Calculated properties

r²SCAN+rVV10 run on Cl₆CuSr₂ (space group #14) finished: magnetisation = 0.053 T
r²SCAN+U run on Rb2Fe(SO4)2·6H2O (space group P21/c) finished: magnetisation = 0.14 T
r²SCAN run on GaMnRuV (space group #99) finished: magnetisation = 0.44 T, spin polarisation at Fermi level = -46 %
r²SCAN run on F₁₀PaRb₄ (space group #12) finished: magnetisation = 0.039 T
r²SCAN run on In₃Na₃O₈Rh (space group #166) finished: magnetisation = 0.060 T
r²SCAN run on EuGa₂ (space group #74) finished: magnetisation = 1.26 T, spin polarisation at Fermi level = 71 %
r²SCAN+U run on LaNi₂O₈Sr₃ (space group #38) finished: magnetisation = 0.065 T, spin polarisation at Fermi level = 100 %
r²SCAN+rVV10 run on CsNiPaSe3 (space group P21/m) finished: magnetisation = 0.003 T, spin polarisation at Fermi level = 65 %
r²SCAN+U run on Br₅NaPuRb₂ (space group #36) finished: magnetisation = 0.22 T
r²SCAN+U+rVV10 run on BrCl₂CrK (space group #123) finished: magnetisation = 0.37 T, spin polarisation at Fermi level = 100 %
r²SCAN run on Ge₂InLa₆ (space group #71) finished: magnetisation = 0.038 T, spin polarisation at Fermi level = 10 %
r²SCAN+rVV10 run on BrIPu (space group #12) finished: magnetisation = 0.67 T, spin polarisation at Fermi level = 100 %